monoclinic barium lanthanum iridium oxide (Ba4LaIr3O12) in #12
functional: r2SCAN
stiffness coefficient c46: 8.2 GPa